LaCo5P2 (space group Immm, No. 71) / DFT (r2SCAN) / imaginary part of the dielectric constant due to interband transitions at 0.5 eV: 59 / imaginary part of the dielectric constant due to interband transitions at 0.75 eV: 51 / imaginary part of the dielectric constant due to interband transitions at 1 eV: 44 / imaginary part of the dielectric constant due to interband transitions at 1.25 eV: 38 / imaginary part of the dielectric constant due to interband transitions at 1.5 eV: 30 / imaginary part of the dielectric constant due to interband transitions at 2 eV: 20
(001) MgPSeS2 surface (space group C2/m, No. 12), terminated by Se over 2 S / r2SCAN+rVV10 / energy per unit area to cleave the crystal: 15.1 meV Å⁻² / average surface stress (fxx + fyy)/2 (positive in tension): 0.0 N/m
MoMnAs2 (space group Pmn2_1, No. 31) / DFT (r2SCAN) / net magnetic moment μ: 0.77 μB/atom
C17H13AgClN3S (space group P-1, No. 2) / r2SCAN+rVV10 / 4d-projected electron count per Ag site in the occupied bands: 9.7 / mean energy of the filled silver 4d states measured from the valence band edge: -2.52 eV / 2p-projected electron count per C site in the occupied bands: 2.8 / mean energy of the filled carbon 2p states measured from the valence band edge: -5.09 eV / 2p-projected electron count per N site in the occupied bands: 3.1 / mean energy of the filled nitrogen 2p states measured from the valence band edge: -5.55 eV
La3CoIn (space group C2/m, No. 12) / DFT (r2SCAN) / (ρλ)_max (worst transport axis): 30.8 ×10⁻¹⁶ Ω m²
Sc2GeP (space group R-3m, No. 166) / DFT (r2SCAN) / ⟨q_Bader⟩(Sc): 1.62 e / ⟨q_Bader⟩(Ge): -1.46 e / ⟨q_Bader⟩(P): -1.78 e
amorphous As18Ge14Ga6Se62 / r2SCAN+rVV10 (remark: a learned potential made the glass) / volumetric mass density: 4.35 g/cc
KZn(HSO4)(SO4)·2H2O (space group P1, No. 1) / DFT (r2SCAN) / energy separation ΔE to the next valence band: 0.10 eV
CdMn7O12 (space group Im-3, No. 204) / hybrid DFT (HSE06) / largest unsigned sphere-projected magnetic moment among manganese sites: 3.42 μB
Sr2Rh3Ir2B4 (space group Fmmm, No. 69) / DFT (r2SCAN) / K0: 173 GPa
(011) K2NaAlP2 surface (space group Ibam, No. 72), terminated by P over K / r2SCAN+rVV10 / theoretical surface band gap: 1.59 eV
amorphous Hf14.4Ti8.2Si6.5Al5.1O65.8 / r2SCAN+rVV10 (remark: a learned potential made the glass) / glass-limit thermal conductivity at 300 K from Cahill's formula: 1.0 W/mK / high-temperature amorphous limit of thermal conductivity (Cahill–Pohl): 1.1 W/mK / longitudinal sound velocity: 5.23 km/s / transverse sound speed cT: 2.81 km/s
NaNpTiO6 (space group P-31c, No. 163) / DFT (r2SCAN) / Na-site Vzz: 0.005 ×10²¹ V/m² / asymmetry parameter η of the Na EFG tensor: 0.00 / size of the Na NMR quadrupolar coupling CQ: 0.013 MHz / frequency of the uppermost Na NQR line: 0.006 MHz / Np-site Vzz: 36.2 ×10²¹ V/m² / asymmetry parameter η of the Np EFG tensor: 0.00
Hf2Fe2In (space group Cmmm, No. 65) / DFT (r2SCAN) / magnetic moment at the Hf site: -0.23 μB / magnetic moment at the Fe site: 2.14 μB
CdGeAsP (space group Cc) / HSE06 + SOC / Seebeck coefficient S of the undoped material in its most conductive direction at 600 K: -470 μV/K / Seebeck coefficient S of the undoped material in its most conductive direction at 900 K: -356 μV/K / S (undoped, second-best conducting axis, 600 K): -606 μV/K / S (undoped, second-best conducting axis, 900 K): -393 μV/K / Seebeck coefficient S of the undoped material at 600 K along the principal axis of lowest conductivity: -647 μV/K / Seebeck coefficient S of the undoped material at 900 K along the principal axis of lowest conductivity: -411 μV/K
stannite-type CuZn2GaSe4, temperature: 300 K / DFT (r2SCAN) / κ_lat: 9.4 W/mK / lattice thermal conductivity without isotope scattering: 9.6 W/mK / phonon thermal conductivity κph in grains of size 100 nm: 4.2 W/mK / phononic thermal diffusivity: 5.3 mm²/s / CV per unit volume: 1.76 MJ/(m³ K) / anharmonic phonon line width in % of frequency (heat-capacity-weighted average): 1.4
Li4NpO5 (space group I4/m, No. 87) / hybrid DFT (HSE06) / ε∞: 3.80 / index of refraction (n): 1.95 / linear birefringence: 0.021 / sub-bandgap reflectance: 0.104 / electronic polarisability: 11.3 Å³ per formula unit
half-Heusler HfIrAs (space group F-43m) / hybrid DFT (HSE06) / theoretical band gap: 0.38 eV
delafossite PdCoO2 / OFR2 / average DOS within approximately ±0.2 eV of the Fermi level: 0.146 states/eV per atom
LiScSTe (space group P3m1, No. 156) / DFT (PBEsol) (remark: without LO-TO splitting) / highest-frequency Γ mode without LO–TO splitting: 397 cm^-1
RbU(BO3)2 (space group R-3, No. 148) / r2SCAN+U / stiffness coefficient c15: -4.5 GPa
Rh(111) on CaO(110) (rock salt structure) / r2SCAN+rVV10 (remark: this method failed a lab check: a work of adhesion's change between two substrates) / work of separation: 1.81 J/m^2 / Wad (capped at 2γ_metal): 1.81 J/m^2 / contact angle (CA): 109 deg
CaScSb (space group I4/mmm, No. 139) / r2SCAN+rVV10 / real permittivity ε′ at 633 nm: 7.9 / imaginary permittivity ε″ at 633 nm: 3.9
monoclinic ZrO2 (space group P21/c), Mg on Zr's site / hybrid DFT (HSE06) (remark: shallow levels aren't counted) / minimum stable charge: -2 e